Calculated properties

DFT (r2SCAN) gives Ti2MnSi2 (Immm) a ρλ figure of merit along the worst transport axis of 50.9 ×10⁻¹⁶ Ω m².

DFT (r2SCAN) predicts that LaScAu4Zn2 (R-3m) has a ρλ figure of merit along the worst transport axis of 24.8 ×10⁻¹⁶ Ω m².

r2SCAN+rVV10 gives Ca3AuSb (P21/m) a ρλ figure of merit along the worst transport axis of 82.3 ×10⁻¹⁶ Ω m² and a spin polarization of the current of 12 %.

DFT (r2SCAN) gives Ti3Cu4In2 (P-3m1) a ρλ figure of merit along the worst transport axis of 26.1 ×10⁻¹⁶ Ω m² and a spin polarization of the current of 20 %.

DFT (r2SCAN) gives Mg3Ga7 (C2/m) a ρλ figure of merit along the worst transport axis of 10.3 ×10⁻¹⁶ Ω m².

DFT (r2SCAN) predicts that Y3Pd2Ge4 (C2/m) has a ρλ figure of merit along the worst transport axis of 55.0 ×10⁻¹⁶ Ω m².

DFT (r2SCAN) predicts that Ba8Pd3Pt2 (C2/m) has a ρλ figure of merit along the worst transport axis of 61.3 ×10⁻¹⁶ Ω m².

DFT (r2SCAN) predicts that MgMnB4 (P6/mmm) has a ρλ figure of merit along the worst transport axis of 77.7 ×10⁻¹⁶ Ω m².